Computed values

## Eu2H3I (space group P-3m1)
PBEsol+SOC results
magnetic moment per formula unit: 13.92 μB

## Cd$_{8}$Ni$_{9}$Mn$_{4}$ (space group P4/m)
r2SCAN meta-GGA results
magnetic moment per formula unit: 19.47 μB